* hexagonal AgMgY (space group P-62m): DFT-r2SCAN imaginary part of the interband dielectric function at 0.5 eV 102, imaginary part of the interband dielectric function at 0.75 eV 44, imaginary part of the interband dielectric function at 1 eV 24, imaginary part of the interband dielectric function at 1.25 eV 20, imaginary part of the interband dielectric function at 1.5 eV 20, imaginary part of the interband dielectric function at 2 eV 16
* tetragonal BaEu2O5Pt (space group P-4b2): DFT-r2SCAN imaginary part of the interband dielectric function at 3 eV 0.34, imaginary part of the interband dielectric function at 5 eV 2.3
* SrPdCuAs2 (space group P4/nmm): DFT-r2SCAN imaginary part of the interband dielectric function at 0.5 eV 84, imaginary part of the interband dielectric function at 0.75 eV 51, imaginary part of the interband dielectric function at 1 eV 34, imaginary part of the interband dielectric function at 1.25 eV 15, imaginary part of the interband dielectric function at 1.5 eV 8.8, imaginary part of the interband dielectric function at 2 eV 7.3
* orthorhombic CuHf2LaP4 (space group Cmcm): DFT-r2SCAN imaginary part of the interband dielectric function at 3 eV 14, imaginary part of the interband dielectric function at 5 eV 10
* orthorhombic B4NbTi3 (space group Amm2): DFT-r2SCAN imaginary part of the interband dielectric function at 3 eV 17, imaginary part of the interband dielectric function at 5 eV 9.9
* orthorhombic InMg5Sc2 (space group Amm2): DFT-r2SCAN imaginary part of the interband dielectric function at 0.5 eV 67, imaginary part of the interband dielectric function at 0.75 eV 45, imaginary part of the interband dielectric function at 1 eV 34, imaginary part of the interband dielectric function at 1.25 eV 32, imaginary part of the interband dielectric function at 1.5 eV 28, imaginary part of the interband dielectric function at 2 eV 19
* hexagonal C2SiSnZr4 (space group P-6m2): DFT-r2SCAN imaginary part of the interband dielectric function at 0.5 eV 57, imaginary part of the interband dielectric function at 0.75 eV 26, imaginary part of the interband dielectric function at 1 eV 23, imaginary part of the interband dielectric function at 1.25 eV 22, imaginary part of the interband dielectric function at 1.5 eV 21, imaginary part of the interband dielectric function at 2 eV 17
* Zr4NiN2 (space group Cmcm): DFT-r2SCAN imaginary part of the interband dielectric function at 3 eV 13, imaginary part of the interband dielectric function at 5 eV 9.2
* cubic CmPd3 (space group Pm-3m): DFT-r2SCAN imaginary part of the interband dielectric function at 0.5 eV 4.6, imaginary part of the interband dielectric function at 0.75 eV 1.6, imaginary part of the interband dielectric function at 1 eV 1.2, imaginary part of the interband dielectric function at 1.25 eV 6.2, imaginary part of the interband dielectric function at 1.5 eV 13, imaginary part of the interband dielectric function at 2 eV 8.2
* orthorhombic Ir5Nb2Ni (space group Amm2): DFT-r2SCAN imaginary part of the interband dielectric function at 3 eV 35, imaginary part of the interband dielectric function at 5 eV 13
* rhombohedral InRu4Ti3 (space group R-3m): DFT-r2SCAN imaginary part of the interband dielectric function at 3 eV 31, imaginary part of the interband dielectric function at 5 eV 11
* orthorhombic BiLaSi (space group Cmcm): r²SCAN+rVV10 imaginary part of the interband dielectric function at 0.5 eV 51, imaginary part of the interband dielectric function at 0.75 eV 34, imaginary part of the interband dielectric function at 1 eV 27, imaginary part of the interband dielectric function at 1.25 eV 22, imaginary part of the interband dielectric function at 1.5 eV 19, imaginary part of the interband dielectric function at 2 eV 16
* orthorhombic AuBaGa2Si (space group Imm2): DFT-r2SCAN imaginary part of the interband dielectric function at 0.5 eV 73, imaginary part of the interband dielectric function at 0.75 eV 39, imaginary part of the interband dielectric function at 1 eV 16, imaginary part of the interband dielectric function at 1.25 eV 15, imaginary part of the interband dielectric function at 1.5 eV 20, imaginary part of the interband dielectric function at 2 eV 24
* cubic Co4InSc (space group F-43m): DFT-r2SCAN imaginary part of the interband dielectric function at 3 eV 13, imaginary part of the interband dielectric function at 5 eV 7.6
* A15 GaNb3: DFT-r2SCAN imaginary part of the interband dielectric function at 3 eV 24, imaginary part of the interband dielectric function at 5 eV 10
* Cu2HgGeTe2Se2 (space group Fmm2): r²SCAN+rVV10 imaginary part of the interband dielectric function at 0.5 eV 5.4, imaginary part of the interband dielectric function at 0.75 eV 5.7, imaginary part of the interband dielectric function at 1 eV 7.3, imaginary part of the interband dielectric function at 1.25 eV 8.6, imaginary part of the interband dielectric function at 1.5 eV 11, imaginary part of the interband dielectric function at 2 eV 7.4